Calculated properties

Q: What does DFT (r2SCAN) give for Ga5Ba6O in #167?
A: The modulus of elasticity in shear is 18.5 GPa, the Young's modulus E is 46.5 GPa, the Poisson's coefficient ν is 0.26, the mass density is 5.29 g/cm^3, the K is 32.4 GPa and the Ranganathan–Ostoja-Starzewski anisotropy index is 0.12.

Task: estimate the DFT (r2SCAN) result for Hg3ZnSeTe3 in #160 (remark: without LO-TO splitting).
Answer: highest Γ-point phonon frequency 190 1/cm

Q: What does DFT (r2SCAN) give for K2CdPH in P21/m?
A: The mean atomic volume is 24.2 Å³/atom.

Q: What does DFT (r2SCAN) give for La3Pd3Zn8 in Immm (remark: metallic, and in good metals electrons carry most of the heat)?
A: The B/G ratio is 2.69, the speed of sound (longitudinal) is 3.93 km/s, the transverse wave speed cT is 1.96 km/s, the average speed of sound is 2.20 km/s, the θD is 245 K and the glass limit of κ_lat is 0.61 W/m·K.